1. CoRh3Zn2 [P4/mmm]: r2SCAN unit cell volume (6 atoms) 79.38 Å³
2. Heusler Pd2ZrIn: r2SCAN+rVV10 conventional cell volume (Z = 4) 281.6 Å³
3. In3Ga2P4As [I-4m2]: GFN1-xTB (tight binding) cell volume 494.8 Å³, number of formula units Z 2
4. MgPbZnSe3 [P3m1]: PBEsol unit cell volume (6 atoms) 168.5 Å³, volume per atom 28.09 Å³
5. Pu2SOBr2 [P-4m2]: SevenNet-l3i5 (machine-learned potential) conventional cell volume 133.2 Å³, number of formula units Z 1, volume per atom 22.20 Å³
6. double perovskite Ba2CdTeO6: r2SCAN conventional cell volume (40 atoms) 586.7 Å³
7. LiMg2AlF8 [Cmm2]: r2SCAN volume of the conventional unit cell (72 atoms) 738.7 Å³, volume per atom 10.26 Å³
8. MgZnSc4O8 [F-43m]: PBEsol cell volume V (56 atoms) 660.1 Å³
9. YMg14Co [Pm]: r2SCAN volume of the unit cell 358.1 Å³, number of atoms in the cell 16
10. CaCuGeH [P4/nmm]: r2SCAN unit cell volume 125.4 Å³, number of atoms in the cell 8
11. CdZnSe2 [P63mc]: PBEsol unit-cell volume 201.2 Å³, number of formula units Z 2
12. LaGeBi [Cmcm]: PBE unit cell volume 346.8 Å³, number of formula units Z 4, volume per atom 28.90 Å³